compound & symmetry & functional & volume [Å³/atom] \\
\hline
LaYNi2Al4 & Amm2 & DFT-r2SCAN & 18.9 \\
Mg4PdPt2 & R-3m & DFT-HSE06 & 17.6 \\
W$_2$Se$_3$Te & P$\bar{6}$m2, No. 187 & rVV10 & 22.6 \\
Ni$_3$Y$_2$Si$_5$ & Ibam, No. 72 & DFT-r2SCAN & 14.9 \\